When trigonal Mo<sub>2</sub>TeSe<sub>3</sub> (space group #156) is calculated with HSE06+D3, the magnetic moment per formula unit is 0.00 μB.
When tetragonal lithium manganese nitride (LiMn<sub>4</sub>N<sub>4</sub>) (space group #87) is calculated with r2SCAN meta-GGA, the total magnetic moment is 0.00 μB/formula unit.
When EuSc3O5 (space group Cmcm) is calculated with r2SCAN meta-GGA, the total magnetic moment is 0.00 μB per formula unit.
We ran r2SCAN meta-GGA on tetragonal mercury tin arsenide (HgSnAs<sub>2</sub>) (space group #122) and found that its net magnetic moment is 0.00 μB/formula unit.
When monoclinic NdTe<sub>3</sub> (neodymium tritelluride) (space group #11) is calculated with r²SCAN+D4 (remark: 4f moments left out), the net moment is 0.00 μB/formula unit.
When Heusler MnRu2Si (space group Fm-3m) is calculated with SCAN (remark: not the ground state), the magnetic moment per formula unit is 3.03 μB.
When hexagonal LiBC (lithium borocarbide) (space group #187) is calculated with r²SCAN+rVV10, the net magnetic moment is 0.00 μB per formula unit.
When orthorhombic intermetallic Ca<sub>6</sub>AgAl<sub>2</sub> (space group #71) is calculated with r2SCAN meta-GGA, the total spin moment is 0.10 μB per formula unit.